Simulation summary

- sapphire (aluminium oxide), chlorine-on-oxygen substitution paired with a zinc-on-aluminum substitution (Cl_O–Zn_Al): HSE06 hybrid DFT total spin moment for q = +2 2 Bohr magnetons, total spin moment for q = +1 1 Bohr magnetons, total spin moment for q = 0 0 Bohr magnetons
- WMnPd6 (P4/mmm, tetragonal): r2SCAN meta-GGA volume dependence of the magnetic moment, ∂ln m/∂ln V 0.20, bulk modulus B 193 GPa
- Cr4GeSe8 (F-43m), at 600 K: r2SCAN meta-GGA third-order anharmonic force in classically sampled thermal configurations as a percent of the harmonic force 25, four-phonon percentage of the total scattering rate of heat-carrying phonons 7, wave-like tunneling share of κL in percent 4
- scandium oxysulfide (Sc2O2S) (P63/mmc, hexagonal), oxygen self-interstitial (O_i), in the growth that favours it most: r2SCAN with HSE06 band edges (remark: further charges may be stable) formation energy for EF in the middle of the band gap 1.83 eV
- MnScN2 (C2/m, monoclinic): r2SCAN meta-GGA mean atomic spin moment of manganese including its induced spin density 3.81 Bohr magnetons
- beta-zirconium monosilicide, aluminum-on-silicon substitution (Al_Si), 1 in 12: PET-MAD-S 1.6 (machine-learned potential) substitutional energy 0.8 eV
- Bi3SbS3 (P21/m, monoclinic): DFT (PBEsol) average volume per atom 30 Å³ per atom
- CaIrSb2 (P4/nmm): r2SCAN meta-GGA average volume per atom 24 Å³ per atom
- NbPd8Cu2 (C2/m, monoclinic): r2SCAN meta-GGA ε2^inter(0.5 eV) 84, ε2^inter(0.75 eV) 71, ε2^inter(1 eV) 64, ε2^inter(1.25 eV) 58, ε2^inter(1.5 eV) 47, ε2^inter(2 eV) 30
- Ni4IrPt5 (P4/mmm, tetragonal): r2SCAN meta-GGA enthalpy of formation -0.1 eV/atom
- Hf3NbC4 (R-3m, rhombohedral): r2SCAN+DMFT at 600 K with a fixed double counting relative DMFT spectral weight of the magnetic ions at the poorer gap edge (taken as 0 for no gap or a gap set by a wide band) 0.00 %
- Sr2ErMoO6 (P21/c): HSE06 hybrid DFT (remark: 4f levels left out) calculated lowest direct bandgap 1.36 eV
- CaRh2Ge2 (P4/nmm, tetragonal): r2SCAN meta-GGA N_3d(EF) of Ca in states/(eV·Ca atom) 0.32, N_4d(EF) of Rh in states/(eV·Rh atom) 0.42, N_4s(EF) of Ge in states/(eV·Ge atom) 0.040, N_4p(EF) of Ge in states/(eV·Ge atom) 0.40
- Sc5SnTe5 (C2/m, monoclinic): r2SCAN+rVV10 shear modulus 37.3 GPa, tensile modulus 91.8 GPa, Poisson ratio 0.23, D_calc 5.46 g/cm^3, bulk modulus B 56.9 GPa, universal anisotropy index A^U 0.73
- AgCoIrO6 (P-31c, trigonal): r2SCAN+U principal EFG component Vzz at the Ag site 3.24 ×10²¹ V/m², absolute value of eQV_zz/h at the cobalt nucleus 6.93 MHz, highest nuclear quadrupole resonance frequency of cobalt 1.36 MHz
- Li2W2O7 (P-1): r2SCAN meta-GGA ω_max 999 1/cm, maximum ωLO(Γ) 998 1/cm, DOS-weighted average phonon frequency ωav 406 1/cm, Debye temperature from the mean lattice vibrational frequency 780 K, largest gap in the phonon spectrum 43 1/cm, energy of zero-point lattice vibrations 75.6 meV/atom
- SrNb2O5 (P21, monoclinic): r2SCAN+rVV10 magnetization M 0.0 μB per atom
- Mg2FeGaMo2O8 (Pmma): r2SCAN+U enthalpy of formation -2.3 eV/atom
- Zr6N5(131) (C2/m, monoclinic): r2SCAN meta-GGA (remark: on (131), nearest to Zr) kinetic barrier to dissociation of surface-bound H2O with the r2SCAN meta-GGA 0.22 eV, TS energy for H2O bond scission calculated with the r2SCAN meta-GGA -0.529 eV
- Ba3(AsO4)2 (R-3m), Ba vacancy, site 6c at 0 0 0.21: r2SCAN with HSE06 band edges luminescence band width at room temperature for capture of an electron by the defect with charge -1 0.76 eV
- Zr2VNi9 (P4/mmm, tetragonal): r2SCAN meta-GGA perceptual lightness L* 84, a* 2, CIELAB b* 0.00, CIE 1976 a,b chroma 2
- Sc3Al5O12 (Ia-3d, cubic): G0W0@r2SCAN smallest vertical quasi-particle gap at the G₀W₀ level with an r²SCAN reference 7.05 eV, G₀W₀/r²SCAN gap difference Eg(direct) − Eg(fundamental) 0.04 eV
- Y3Ag2Si4 (C2/m, monoclinic): r2SCAN meta-GGA calculated Eg 0.0 eV
- Nb3TcSi8 (P4/mmm), spin-orbit: if heavy: r2SCAN meta-GGA phonon-limited electrical resistivity at room temperature in the lowest-resistivity direction 13.09 micro-ohm cm, maximum-to-minimum directional resistivity ratio 5.52, phonon-limited resistivity at 77 K from the Ziman formula (r2SCAN, including any spin-orbit correction) 1.40 micro-ohm cm, temperature coefficient of the phonon-limited resistivity at room temperature (r2SCAN, with any spin-orbit correction) 0.415 % per K, r2SCAN Drude scattering time τ of electrons at room temperature, including any SOC correction 18.8 fs, r2SCAN plasma energy including any spin-orbit correction 3.80 eV